{"formula": "B2Ru2Tb", "sg": "I4/mmm", "case": "under uniaxial strain of -1% in the [110] direction", "xc": "PET-OMat-S (machine-learned potential)", "softest optical mode frequency at q = 0 (negative if unstable) [cm-1]": 95.07}
{"formula": "In2Ni", "sg": "I4/mcm", "case": "cell parameters taken from IrIn2", "xc": "PET-OMat-S (machine-learned potential)", "softest optical mode frequency at q = 0 (negative if unstable) [cm-1]": 60.99}
{"formula": "I2O2Pb2Sr", "sg": "C2/m", "case": "(001) biaxial strain, ε = +3%", "xc": "optB88-vdW", "softest optical mode frequency at q = 0 (negative if unstable) [cm-1]": 30.26}
{"formula": "Ba2O7Ta2", "sg": "Cmcm", "case": "at 20 GPa", "xc": "PBEsol", "softest optical mode frequency at q = 0 (negative if unstable) [cm-1]": 42.97, "mean high-frequency relative permittivity": 5.110, "static refractive index n(0) averaged over directions": 2.260}
{"formula": "Al8CuPt3", "sg": "Pm-3m", "xc": "EAM (force field)", "softest optical mode frequency at q = 0 (negative if unstable) [cm-1]": 17.32}
{"formula": "Cd3N4W", "sg": "I-42m", "xc": "PET-OMAD-S (machine-learned potential)", "softest optical mode frequency at q = 0 (negative if unstable) [cm-1]": 85.13, "lattice thermal conductivity (κ_xx + κ_yy + κ_zz)/3 at room temperature [W/(m K)]": 13.00, "300 K lattice thermal conductivity (LTC) transverse to the c axis [W/(m K)]": 13.38, "c-axis κ_lat at room temperature [W/(m K)]": 12.24, "isotopically pure lattice thermal conductivity κ_pure at room temperature, averaged over x, y and z [W/(m K)]": 13.31}
{"formula": "SrAu2ZnSn", "sg": "I-4m2", "xc": "HSE06", "softest optical mode frequency at q = 0 (negative if unstable) [cm-1]": 43.75}
{"formula": "FeLa2O6Zn", "sg": "R-3", "case": "at 10 GPa", "xc": "CHGNet 0.3.0 (machine-learned potential)", "softest optical mode frequency at q = 0 (negative if unstable) [cm-1]": -50.44}
{"formula": "CsGd3Na2S6", "sg": "C2/m", "xc": "SevenNet-0 (machine-learned potential)", "softest optical mode frequency at q = 0 (negative if unstable) [cm-1]": 54.27}
{"formula": "AsNbO4", "sg": "Cmc2_1", "xc": "PBEsol", "softest optical mode frequency at q = 0 (negative if unstable) [cm-1]": -177.6, "mean high-frequency relative permittivity": 6.084, "static refractive index n(0) averaged over directions": 2.467}
{"formula": "AlIn2GaO6", "sg": "P-6m2", "xc": "PET-OMat-S (machine-learned potential)", "softest optical mode frequency at q = 0 (negative if unstable) [cm-1]": 86.21, "lattice thermal conductivity (κ_xx + κ_yy + κ_zz)/3 at room temperature [W/(m K)]": 16.08, "300 K lattice thermal conductivity (LTC) transverse to the c axis [W/(m K)]": 17.55, "c-axis κ_lat at room temperature [W/(m K)]": 13.13, "isotopically pure lattice thermal conductivity κ_pure at room temperature, averaged over x, y and z [W/(m K)]": 16.14}
{"formula": "cubic AsB", "sg": "F-43m", "case": "(110) biaxial strain, ε = +1%", "xc": "GFN1-xTB (tight binding)", "softest optical mode frequency at q = 0 (negative if unstable) [cm-1]": 681.1}
{"formula": "Lu2S2Se", "sg": "Immm", "xc": "PET-MAD-S 1.6 (machine-learned potential)", "softest optical mode frequency at q = 0 (negative if unstable) [cm-1]": 55.12}
{"formula": "Br2OSn2", "sg": "C2/m", "xc": "rVV10", "softest optical mode frequency at q = 0 (negative if unstable) [cm-1]": 40.24}
{"formula": "Pd3Sr2", "sg": "Immm", "xc": "PET-OMat-S (machine-learned potential)", "softest optical mode frequency at q = 0 (negative if unstable) [cm-1]": 74.38}
{"formula": "Ag2CdI4", "sg": "I-42m", "case": "-1.2% biaxial strain in the (100) plane", "xc": "r2SCAN", "softest optical mode frequency at q = 0 (negative if unstable) [cm-1]": 29.14, "mean high-frequency relative permittivity": 4.331, "static refractive index n(0) averaged over directions": 2.081}
{"formula": "KLiMgTe2", "sg": "I-4m2", "xc": "PBEsol", "softest optical mode frequency at q = 0 (negative if unstable) [cm-1]": 61.40, "mean high-frequency relative permittivity": 5.159, "static refractive index n(0) averaged over directions": 2.271, "birefringence (n_e − n_o)": -0.047}
{"formula": "ordered Sn0.5Ge0.5", "sg": "P3m1", "xc": "PBEsol", "softest optical mode frequency at q = 0 (negative if unstable) [cm-1]": 33.82}
{"formula": "ZrTaSi", "sg": "I4/mmm", "xc": "PET-MAD-S 1.6 (machine-learned potential)", "softest optical mode frequency at q = 0 (negative if unstable) [cm-1]": 132.4}
{"formula": "AlLa3Li3Mg2Y3", "sg": "Imm2", "xc": "MACE-MPA-0 (machine-learned potential)", "softest optical mode frequency at q = 0 (negative if unstable) [cm-1]": 52.51}
{"formula": "Ba2GePd", "sg": "R3m", "xc": "PET-OMat-S (machine-learned potential)", "softest optical mode frequency at q = 0 (negative if unstable) [cm-1]": 48.69}
{"formula": "Ba2RhRuSn2", "sg": "P-4m2", "xc": "PBEsol", "softest optical mode frequency at q = 0 (negative if unstable) [cm-1]": 64.95}
{"formula": "ordered MoGe0.5Si1.5", "sg": "C2", "xc": "MACE-MPA-0 (machine-learned potential)", "softest optical mode frequency at q = 0 (negative if unstable) [cm-1]": 128.0}
{"formula": "HgSeTe3Zn3", "sg": "R3m", "case": "at 3 GPa", "xc": "PET-MAD-S 1.6 (machine-learned potential)", "softest optical mode frequency at q = 0 (negative if unstable) [cm-1]": 19.68}
{"formula": "CMoO2Sr", "sg": "P4/mmm", "xc": "PET-OMAD-S (machine-learned potential)", "softest optical mode frequency at q = 0 (negative if unstable) [cm-1]": -376.5}
{"formula": "wolframite-type NiMoO4", "sg": "P2/c", "case": "-1% biaxial strain in the (010) plane", "xc": "PBEsol", "remark": "not the ground state", "softest optical mode frequency at q = 0 (negative if unstable) [cm-1]": 116.4}
{"formula": "Ba2IrO6Pt", "sg": "Fm-3m", "xc": "PET-OMat-S (machine-learned potential)", "remark": "not the ground state", "softest optical mode frequency at q = 0 (negative if unstable) [cm-1]": -144.0}
{"formula": "Ca4CdSn2", "sg": "R-3m", "xc": "PET-OMat-S (machine-learned potential)", "softest optical mode frequency at q = 0 (negative if unstable) [cm-1]": 61.53}
{"formula": "CdHg2Se5Zn2", "sg": "R3m", "xc": "r2SCAN", "softest optical mode frequency at q = 0 (negative if unstable) [cm-1]": 16.18}
{"formula": "Br3Sb", "sg": "P-1", "case": "at 3 GPa", "xc": "rVV10", "softest optical mode frequency at q = 0 (negative if unstable) [cm-1]": 36.20}
{"formula": "BaHOBr", "sg": "P63mc", "case": "on the lattice of SrHOBr", "xc": "HSE06", "softest optical mode frequency at q = 0 (negative if unstable) [cm-1]": 33.09}
{"formula": "HfMnAu4", "sg": "C2/m", "case": "+4.5% shear strain between [010] and [100]", "xc": "r2SCAN", "softest optical mode frequency at q = 0 (negative if unstable) [cm-1]": 64.40}